Calculated properties

V₃N₂ (R3̄c), Cu as a dilute alloying solute by r²SCAN -> heat of solution of Cu 2.19 eV, heat of solution of Cu at saturation 2.19 eV, change of volume by one atom of Cu 0.8 Å³, excess of the heat at saturation over that from the element 0.00 eV
Y₃CuSnS₇ (P6₃), biaxial ε_∥ = +2%, (0001) plane by GGA-PBEsol -> static dielectric constant 17.9
Ta(110)/Hf-terminated SrHfO₃(101) interface by r2SCAN+rVV10 (remark: this method failed a lab check: a work of adhesion's change between two substrates) -> work of separation 1.99 J/m², work of adhesion (at most twice the metal's surface energy) 1.99 J/m², contact angle 108 degrees
Ta2WRh9 (P4/mmm) by r²SCAN -> plasma frequency 5.09 eV, rms Fermi velocity 5.45 ×10⁵ m/s, resistivity times mean free path 11.0 ×10⁻¹⁶ Ω m², lowest plasma frequency 4.69 eV, highest plasma frequency 5.28 eV, resistivity times mean free path along best axis 10.2 ×10⁻¹⁶ Ω m²
LaMg₂GaSn (I4mm) by r²SCAN -> field gradient Vzz (Sn) 10.6 ×10²¹ V/m², field gradient's asymmetry (Sn) 0.00
K₂Au₂P₂Se₆ (C2/m) by HSE06 with spin–orbit coupling -> undoped conductivity over relaxation time (best conducting, 900 K) 0.00040 ×10¹⁸ per Ω m s, undoped conductivity over relaxation time (second, 900 K) 0.00014 ×10¹⁸ per Ω m s, undoped conductivity over relaxation time (third, 900 K) 8.2e-05 ×10¹⁸ per Ω m s
ZrSnTe₄ (P2/m) by HSE06+D3(BJ) -> calculated band gap 0.00 eV
NbRu (P4/mmm) by r²SCAN -> reflectance (450 nm) 61 %, reflectance (550 nm) 58 %, reflectance (633 nm) 54 %, reflectance (650 nm) 54 %
amorphous indium-germanium-tellurium (19 at.% In, 27 at.% Ge and 54 at.% Te) by r2SCAN+rVV10 (remark: a learned potential made the glass) -> density 5.630 g/cm³, Young's modulus 28.939 GPa, mean coordination 3.183, mean bond length 2.786 Å, formation energy -0.109 eV/atom
SrPdCuSn₂ (I4̄m2) by r²SCAN -> states at the Fermi level 0.45 per eV per atom
ZrTaAl4 (F-43m) by GGA-PBEsol (remark: without LO-TO splitting) -> highest zone-center phonon frequency 524 cm⁻¹
Mg₂TeO₅ (Cmcm) by GGA-PBEsol -> reflectance at 589 nm 10.54 %, extinction coefficient at 589 nm 0.000, extinction coefficient at 193 nm 0.197
CsCoO₂ (P4/nmm) by rev-vdW-DF2+U (remark: not the ground state; doubtful: it relaxed to a cell whose proportions differ from the given one's by over 8%) -> volume 17.1 Å³ per atom
LiMo4N5 (R3m) by r²SCAN -> volume 9.8 Å³ per atom
ZrCu₃Zn (P2₁/m) by r²SCAN -> reflectance (450 nm) 48 %, reflectance (550 nm) 57 %, reflectance (633 nm) 59 %, reflectance (650 nm) 61 %
Ca₂Ni₃SnGe (Pmma) by r²SCAN -> states at the Fermi level per eV per atom of its element (Ca 3d) 0.25, states at the Fermi level per eV per atom of its element (Ni 3d) 0.66, states at the Fermi level per eV per atom of its element (Sn 5s) 0.026, states at the Fermi level per eV per atom of its element (Sn 5p) 0.39, states at the Fermi level per eV per atom of its element (Ge 4s) 0.010, states at the Fermi level per eV per atom of its element (Ge 4p) 0.46